DFT results

[PBEsol] TaCr2 (Fd-3m): volume of the conventional unit cell (24 atoms) = 323.0 Å³, volume per atom = 13.46 Å³
[r2SCAN] NaZrMnH6 (P3m1): volume of the conventional unit cell (Z = 1) = 83.43 Å³, volume per atom = 9.270 Å³
[r2SCAN+rVV10] HfSTe (P3m1): volume of the conventional unit cell (3 atoms) = 79.53 Å³
[rigid-ion Morse (force field)] ordered Ge0.5Si0.5O2 (P-42_1m): volume of the conventional unit cell = 106.6 Å³, number of atoms in the cell = 12, volume per atom = 8.880 Å³
[MACE-MPA-0 (machine-learned potential)] HfW5N6 (P-31m): volume of the conventional unit cell = 123.2 Å³, number of formula units Z = 1
[r2SCAN+U] Cs2CaVF6 (Fm-3m): volume of the conventional unit cell (Z = 4) = 677.2 Å³
[r2SCAN] Ru2B9N9 (R3m): volume of the conventional unit cell (hexagonal axes) = 405.6 Å³, number of atoms in the cell = 60
[r2SCAN+rVV10] ScAuCu (Cmcm): volume of the conventional unit cell = 204.4 Å³, number of atoms in the cell = 12
[r2SCAN] Dion–Jacobson layered perovskite CsLaNb2O7: volume of the conventional unit cell (11 atoms) = 172.9 Å³
[r2SCAN] PdCrO4 (Cmcm): volume of the conventional unit cell (24 atoms) = 310.6 Å³
[PET-OMAD-S (machine-learned potential)] GaAlAsSb (P3m1): volume of the conventional unit cell = 103.6 Å³, number of formula units Z = 1
[HISS] Ga3Sn (Pm-3m): volume of the conventional unit cell = 84.23 Å³, number of formula units Z = 1
[PBEsol] In2GaP3 (P3m1): volume of the conventional unit cell = 141.7 Å³, number of formula units Z = 1
[BEEF-vdW] NbRu3Al2 (Cmmm): volume of the conventional unit cell (12 atoms) = 173.5 Å³
[r2SCAN] BaNiIn2 (Cmcm): volume of the conventional unit cell (16 atoms) = 429.4 Å³
[r2SCAN] phenacite-type germanium nitride: volume of the conventional unit cell = 172.6 Å³, number of formula units Z = 2